* MoCrAl3Si (space group C2): r²SCAN unit cell volume 172.8 Å³, number of formula units Z 2, volume per atom 14.40 Å³
* PbO2 (space group #62): r2SCAN+rVV10 unit cell volume 157.6 Å³, number of formula units Z 4
* Sb4Se3Te3 (space group #6): MACE-MPA-0+D3(BJ) (machine-learned potential) unit cell volume (10 atoms) 286.7 Å³
* InB3N4 (space group #44): optB88-vdW cell volume V 187.1 Å³, number of formula units Z 2
* Ag4SiCSe6 (space group #6): r²SCAN cell volume (Z = 1) 284.6 Å³, volume per atom 23.72 Å³
* GaInS3 (space group #36): SevenNet-l3i5+D3(BJ) (machine-learned potential) cell volume 443.2 Å³, number of formula units Z 4
* Zr3TeS2 (space group #155): PET-MAD-S 1.6 (machine-learned potential) unit cell volume (hexagonal axes) 363.2 Å³, number of atoms in the cell 18
* PbZrO3 (space group Amm2): GGA-PBE unit cell volume 149.0 Å³, number of atoms in the cell 10